DFT results

intermetallic ScNiCuZn (No. 216)
functional: hybrid DFT (HSE06)
unit cell volume: 228.6 Å³
number of atoms in the cell: 16
volume per atom: 14.29 Å³

intermetallic Nb3V (No. 63)
functional: DFT-PBEsol
cell volume V (16 atoms): 262.3 Å³

Cs2NaYH3F3 (No. 166)
functional: DFT (r2SCAN)
unit-cell volume (hexagonal axes): 1204 Å³
number of formula units Z: 6
volume per atom: 20.06 Å³

sodium nickel iron oxide (Na2Ni3Fe2O10) (No. 5)
functional: DFT (r2SCAN)
unit cell volume: 394.7 Å³
number of atoms in the cell: 34
volume per atom: 11.61 Å³

tantalum niobium nitride (TaNbN2) (No. 7)
functional: DFT (r2SCAN)
unit cell volume: 86.75 Å³
number of formula units Z: 2
volume per atom: 10.84 Å³

lanthanum platinum iridium phosphide (LaPtIrP2) (No. 119)
functional: hybrid DFT (HSE06)
cell volume V (10 atoms): 176.6 Å³
volume per atom: 17.66 Å³

RbNa2SbO4 (No. 121)
functional: DFT (r2SCAN)
volume of the unit cell: 271.2 Å³
number of atoms in the cell: 16

TaTi3Co12 (Immm)
functional: DFT-PBEsol
volume of the unit cell (Z = 2): 365.7 Å³
volume per atom: 11.43 Å³

alpha-cristobalite GeO2
functional: SCAN
cell volume (12 atoms): 173.3 Å³

intermetallic NaYBi (No. 139)
functional: MACE-MPA-0 (machine-learned potential)
cell volume: 347.1 Å³
number of atoms in the cell: 12
volume per atom: 28.92 Å³

C6H10S (No. 15)
functional: r2SCAN+D4
volume of the unit cell (68 atoms): 656.2 Å³
volume per atom: 9.650 Å³

aluminum niobium molybdenum oxide (AlNbMoO7) (No. 14)
functional: r2SCAN+rVV10
unit-cell volume: 431.2 Å³
number of formula units Z: 4
volume per atom: 10.78 Å³

ScSi2 (Cmcm)
functional: r2SCAN+D3(BJ)
volume of the conventional unit cell (12 atoms): 197.2 Å³
volume per atom: 16.44 Å³

Rb2K2AgAuP2 (No. 6)
functional: hybrid DFT (HSE06)
unit-cell volume: 483.1 Å³
number of atoms in the cell: 16
volume per atom: 30.19 Å³

technetium ruthenium antimonide (Tc5RuSb) (No. 11)
functional: DFT (r2SCAN)
unit cell volume: 1098 Å³
number of atoms in the cell: 70
volume per atom: 15.69 Å³

CaAuP (P63/mmc)
functional: r2SCAN+rVV10
unit cell volume (Z = 2): 122.9 Å³